According to r2SCAN+rVV10 shifted to the HSE06 gap, orthorhombic CuK$_2$P [No. 63] has an a-axis refractive index at 589 nm of 2.44, a RI at 589 nm (along b) of 2.84 and a c-axis refractive index at 589 nm of 3.24.
According to r²SCAN, Pd4BiAs [C2/c] has a number of 4d electrons per palladium atom in filled states of 9.3, a palladium 4d band centre (filled states only, Fermi level at zero) of -2.93 eV, a number of 6s electrons per bismuth atom in filled states of 1.8, a bismuth 6s band centre (filled states only, Fermi level at zero) of -11.05 eV, a number of 6p electrons per bismuth atom in filled states of 3.1 and a bismuth 6p band centre (filled states only, Fermi level at zero) of -3.73 eV.
According to r2SCAN+U, trigonal F$_6$KNiPb [No. 149] has a splitting between the top valence band and the next same-spin band of 1.24 eV.
At the r²SCAN level, tetragonal AuPtSr$_4$ [No. 123] shows an average net Bader charge per Sr atom of 1.20 e, an average net Bader charge per Pt atom of -2.49 e and an average net Bader charge per Au atom of -2.31 e.
According to HSE06, holes in triclinic AuO$_6$Sm$_3$ [No. 2] has a S at carrier concentration 1e+18 cm⁻³ and T = 300 K of 645 μV/K, a S at carrier concentration 1e+19 cm⁻³ and T = 300 K of 447 μV/K, a S at carrier concentration 1e+20 cm⁻³ and T = 300 K of 256 μV/K and a S at carrier concentration 1e+21 cm⁻³ and T = 300 K of 105 μV/K.
At the r²SCAN level, cubic AgAlScZn [No. 216] ((001) in-plane biaxial strain of +1%) shows a mass per unit volume of 5.994 g/cm3, an average nearest-neighbour interatomic distance of 2.805 Å, a smallest first-neighbour distance of zinc of 2.805 Å, a maximum distance from Zn to its first-shell neighbors of 2.805 Å and a strain perpendicular to the (001) plane of -1.479 %.
At the r²SCAN level, orthorhombic Cu$_3$PtY$_3$ [No. 44] shows a hyperbolic window width of 0.00 eV and a ⟨ε$_2$^inter⟩ (800–2500 nm) of 42.
According to HSE06, chalcopyrite zinc tin arsenide has a calculated band gap of 0.76 eV. In the lab, ZnSnAs2 (I-42d) shows a band gap of 0.73 eV (chalcopyrite, 300 K).